Simulation summary

PET-OMat-S (machine-learned potential) run on Ni4NbTaZr2Ge8 in No. 107 finished: transverse elastic wave velocity in the polycrystal = 2.846 km s⁻¹, Debye temperature from elastic constants = 377.5 K
PET-OMat-S (machine-learned potential) run on Co4Hf3V intermetallic in No. 229 finished: transverse elastic wave velocity in the polycrystal = 2.318 km s⁻¹, Debye temperature from elastic constants = 313.6 K
DFT-PBEsol run on BaGa2O4 (barium gallate) in No. 4 finished: transverse elastic wave velocity in the polycrystal = 2.539 km s⁻¹, Debye temperature from elastic constants = 338.4 K
DFT-PBEsol run on calcium thallium bromide (CaTl2Br4) in No. 12 finished: transverse elastic wave velocity in the polycrystal = 1.187 km s⁻¹, Debye temperature from elastic constants = 122.0 K
PET-MAD-S 1.6 (machine-learned potential) run on GaZn4Ti4Zr4Si3 in No. 23 finished: transverse elastic wave velocity in the polycrystal = 2.972 km s⁻¹, Debye temperature from elastic constants = 388.0 K
SG4 run on Ir2PtNi intermetallic in No. 47 finished: transverse elastic wave velocity in the polycrystal = 2.710 km s⁻¹, Debye temperature from elastic constants = 379.3 K
DFT-HSE06 run on Ir4Sn3Pb5 intermetallic in No. 215 finished: transverse elastic wave velocity in the polycrystal = 1.488 km s⁻¹, Debye temperature from elastic constants = 175.8 K
PET-OMAD-S+D3(BJ) (machine-learned potential) run on In3HgCd2Sb3S3 in No. 8 finished: transverse elastic wave velocity in the polycrystal = 1.621 km s⁻¹, Debye temperature from elastic constants = 177.1 K
DFT-PBEsol run on B4PAsSb2 in No. 121 finished: transverse elastic wave velocity in the polycrystal = 4.457 km s⁻¹, Debye temperature from elastic constants = 591.5 K
PET-OMat-S (machine-learned potential) run on Zr2ScFe3Pt6 intermetallic in No. 12 finished: transverse elastic wave velocity in the polycrystal = 2.426 km s⁻¹, Debye temperature from elastic constants = 321.7 K
DFT-PBEsol run on MnIr8 intermetallic in No. 139 finished: transverse elastic wave velocity in the polycrystal = 3.297 km s⁻¹, Debye temperature from elastic constants = 453.8 K
SevenNet-l3i5 (machine-learned potential) run on Y4SeS3Te2 in No. 5 finished: transverse elastic wave velocity in the polycrystal = 2.131 km s⁻¹, Debye temperature from elastic constants = 225.4 K